Computed values

r2SCAN+rVV10 gives hexagonal PbTe (lead telluride) in P6₃/mmc, no. 194 a calculated minimum direct band gap of 0.64 eV and a calculated energy gap including spin-orbit interaction of 0.00 eV. As measured, PbTe (Fm-3m) has a band gap of 0.3 eV (298 K). As measured, PbTe (rocksalt, Fm-3m) has a smallest direct gap of 0.32 eV (300 K).

HSE06 predicts that orthorhombic CaMo₂O(PO₄)₂ in Pnma, no. 62 has a calculated minimum direct band gap of 2.85 eV.

PBE0 predicts that rhombohedral Sr₂HfZrO₆ in R3̄, no. 148 has a calculated minimum direct band gap of 6.33 eV, a calculated energy gap including spin-orbit interaction of 6.25 eV and a crystallographic density Dx of 6.52 g/cm³.

HSE06 predicts that monoclinic C₁₀H₂₁NO₇ in P2₁, no. 4 has a calculated minimum direct band gap of 6.66 eV and a calculated energy gap including spin-orbit interaction of 6.51 eV.